crystal, space group, functional, result
TaNbP₂, Cm, DFT-PBE, unit cell volume 255.2 Å³; number of atoms in the cell 16; volume per atom 15.95 Å³
zinc blende cadmium sulphide, F-43m, DFT-PBE, cell volume (Z = 4) 209.3 Å³; volume per atom 26.16 Å³
ThNI, P4/nmm, r2SCAN+rVV10, cell volume V 156.4 Å³; number of atoms in the cell 6
Ni₄NbWAl₆, C2/m, PET-OMat-S (machine-learned potential), cell volume V (24 atoms) 326.2 Å³; volume per atom 13.59 Å³
WBSe3, R3m, rev-vdW-DF2, "conventional cell volume (hexagonal axes, Z = 6) 564.6 Å³"
Mg₂TaO₃, P-3m1, SevenNet-0 (machine-learned potential), unit cell volume 60.25 Å³; number of atoms in the cell 6
CuAu I, -, DFT-PBE, unit-cell volume (2 atoms) 30.00 Å³
ScNb4C4, I4/m, DFT-r2SCAN, unit cell volume 229.1 Å³; number of formula units Z 2
In4SeS, Amm2, DFT-PBEsol, volume of the unit cell 299.4 Å³; number of formula units Z 2; volume per atom 24.95 Å³
In₂Ga₄Sb₅P, Cm, PET-OMAD-S (machine-learned potential), unit cell volume 690.6 Å³; number of atoms in the cell 24
NaThPo₂, Fm-3m, r2SCAN+rVV10, conventional cell volume 491.5 Å³; number of atoms in the cell 16
ZrTi₂Ni₃Si₃, P3m1, DFT-r2SCAN, unit cell volume (Z = 1) 133.8 Å³; volume per atom 14.87 Å³